## AlB2-type HfB2 in P6/mmm
DFT-PBEsol results
conventional cell volume: 29.19 Å³
number of formula units Z: 1
volume per atom: 9.732 Å³

## zinc-blende ZnS in F-43m
DFT-PBEsol results
cell volume V (8 atoms): 153.9 Å³